First-principles data

With r²SCAN+rVV10, we obtain for the (10-10) surface plane of EuAuSb (#194) (terminated by Au (out of AuSb), with Sb (out of AuSb) and 2 Eu beneath) a work function Φ of 3.87 eV.
Calculations on the (110) surface plane of Mn3PtN antiperovskite (terminated by 2 Mn, with MnPtN beneath) with DFT-r2SCAN yield a work function Φ of 3.50 eV.
With DFT-r2SCAN, we obtain for the (221) surface plane of A15 Mo3Al a work function Φ of 4.14 eV.
Calculations on the (001) surface plane of Pd5Ge (#12) (Pd-terminated, with Pd and Ge beneath) with DFT-r2SCAN yield a work function Φ of 4.63 eV.
With DFT-PBEsol, we obtain for a slab model of the (110) surface of Sc2FePt (around 11 angstroms thick, outermost iron swapped out for ruthenium) a work function Φ of 4.12 eV.
Calculations on the (100) surface of Co2Si (Pnma) with DFT-r2SCAN yield a work function Φ of 4.43 eV.
Calculations on the (20-1) surface plane of La2W2Si2C (#12) (C-terminated, with La beneath) with DFT-r2SCAN yield a work function Φ of 3.08 eV.
With r²SCAN+rVV10, we obtain for the (100) surface plane of VHfTaC3 (#107) (film thickness 7.8 Å) a work function Φ of 3.82 eV.